First-principles data

According to r2SCAN meta-GGA, hexagonal GeIn2O6Zn [P-6m2, No. 187] has a unit cell volume of 119.9 Å³ and a number of formula units Z of 1.
According to OFR2, trigonal AgNi2Sn2 [P3m1, No. 156] has a unit cell volume (5 atoms) of 83.38 Å³ and a volume per atom of 16.68 Å³.
According to HSE06 hybrid DFT, tetragonal Au3LiY4 [P4/mmm, No. 123] has a unit cell volume of 190.4 Å³ and a number of atoms in the cell of 8.
According to r2SCAN meta-GGA, TiTa2W3Re4 [R-3m] has a unit cell volume (hexagonal axes, 30 atoms) of 472.2 Å³.
At the MACE-MPA-0 (machine-learned potential) level, hexagonal Al3Hf3NiPt2 [P-62m, No. 189] shows a unit cell volume of 153.1 Å³, a number of atoms in the cell of 9 and a volume per atom of 17.01 Å³.
At the r2SCAN meta-GGA level, Rb2ZnH4 [I4/mmm] shows a unit cell volume of 226.1 Å³ and a number of atoms in the cell of 14.
According to DFT (PBEsol), rhombohedral AgInLaPd [R3m, No. 160] has a unit cell volume (hexagonal axes) of 270.2 Å³ and a number of atoms in the cell of 12.
At the PET-OMat-S (machine-learned potential) level, monoclinic HfSi4WZr2 [Pm, No. 6] shows a unit cell volume (Z = 1) of 132.7 Å³ and a volume per atom of 16.59 Å³.